Simulation summary

| formula | symmetry | theory | result |
|---|---|---|---|
| CaAl2Ge2 | P-3m1 | optB88-vdW | volume of the unit cell (Z = 1) 108.4 Å³ |
| Zn4SnTe5 | R-3m | DFT (r2SCAN) | unit-cell volume (hexagonal axes) 750.6 Å³; number of formula units Z 3; volume per atom 25.02 Å³ |
| LiF3 | R-3c | DFT (r2SCAN) | unit cell volume (hexagonal axes, Z = 6) 250.1 Å³; volume per atom 10.42 Å³ |
| MgCu2-type CaAl2 | - | DFT (r2SCAN) | cell volume V (24 atoms) 505.7 Å³; volume per atom 21.07 Å³ |
| Sr6Cd2As2Te5 | R-3m | r2SCAN+rVV10 | volume of the conventional unit cell (hexagonal axes) 1483 Å³; number of formula units Z 3; volume per atom 32.96 Å³ |
| ZnIn4Sb4S | R3m | DFT (r2SCAN) | cell volume V (hexagonal axes, 30 atoms) 972.2 Å³ |
| Mg2SnSiN4 | I-4 | DFT (r2SCAN) | cell volume 194.9 Å³; number of formula units Z 2; volume per atom 12.18 Å³ |
| Mg3ZnF8 | Cmmm | SevenNet-l3i5 (machine-learned potential) | unit cell volume (24 atoms) 276.8 Å³ |
| WCrO6 | P4/mmm | MACE-MPA-0 (machine-learned potential) | unit-cell volume 109.1 Å³; number of atoms in the cell 8 |
| Cs8Ta6O19 | I4/m | DFT (r2SCAN) | volume of the unit cell 1389 Å³; number of formula units Z 2 |
| BaSiN2 | I-42d | hybrid DFT (HSE06) | unit-cell volume 228.8 Å³; number of formula units Z 4 |
| Ba3Si2As4 | C2/c | DFT (r2SCAN) | unit cell volume (Z = 4) 1106 Å³ |
| Ga3Al2N2Sb3 | Cm | PET-OMat-S (machine-learned potential) | conventional cell volume (20 atoms) 413.4 Å³; volume per atom 20.67 Å³ |
| B2 CsAu | - | hybrid DFT (HSE06) | volume of the unit cell 84.08 Å³; number of formula units Z 1 |
| LuAsO4 | I41/amd | DFT (PBEsol) | unit cell volume (24 atoms) 301.1 Å³ |
| GdNiC2 | Amm2 | DFT-LDA | volume of the conventional unit cell 94.16 Å³; number of formula units Z 2; volume per atom 11.77 Å³ |